Simulation summary

[rVV10] Heusler LiPd₂Ge (space group Fm3̄m, #225): unit-cell volume = 230.6 Å³, number of atoms in the cell = 16
[r²SCAN+rVV10] Lu₂Bi₂Hf₃S₁₂ (space group C2/m, #12): volume of the conventional unit cell = 949.6 Å³, number of formula units Z = 2
[DFT (PBEsol)] CaIn₂ (space group P6₃/mmc, #194): unit cell volume = 157.2 Å³, number of formula units Z = 2
[r²SCAN+rVV10] Cd₃ClF₅ (space group R3̄m, #166): cell volume V (hexagonal axes, 54 atoms) = 799.7 Å³
[r2SCAN meta-GGA] YRh₆Si₄ (space group P6̄m2, #187): cell volume (11 atoms) = 158.1 Å³
[r2SCAN meta-GGA] TiAu4 (space group I4/m): volume of the unit cell (Z = 2) = 169.9 Å³, volume per atom = 16.99 Å³
[PET-OMat-S (machine-learned potential)] SnSi₂C₃ (space group P6₃mc, #186): unit-cell volume = 148.7 Å³, number of atoms in the cell = 12
[SevenNet-0 (machine-learned potential)] MgBeZn₂S₄ (space group P3m1, #156): unit cell volume (8 atoms) = 156.3 Å³, volume per atom = 19.54 Å³
[DFT (PBEsol)] HfTaNi₆ (space group P6̄m2, #187): cell volume V (8 atoms) = 97.14 Å³
[r2SCAN meta-GGA] CaCdC₄N₄S₄ (space group C2, #5): cell volume (28 atoms) = 546.1 Å³, volume per atom = 19.50 Å³
[SevenNet-l3i5 (machine-learned potential)] Zr₃GeO₈ (space group Amm2, #38): cell volume V (Z = 2) = 278.3 Å³
[r2SCAN meta-GGA] Ag₂AuSn₄ (space group C2/m, #12): cell volume V (14 atoms) = 338.2 Å³
[TM] La₂NiN₂ (space group I4/mmm, #139): unit-cell volume (Z = 2) = 167.6 Å³, volume per atom = 16.76 Å³
[r2SCAN meta-GGA] CaMg4Ir (space group Cmcm): unit cell volume = 554.9 Å³, number of atoms in the cell = 24
[PET-OMat-S+D3(BJ) (machine-learned potential)] RbVN₂ (space group Fd3̄m, #227): cell volume V (Z = 8) = 567.9 Å³
[r²SCAN+rVV10] Nd(HSeO₃)(SeO₃)·2H₂O (space group P2₁2₁2₁, #19): cell volume V = 764.2 Å³, number of formula units Z = 4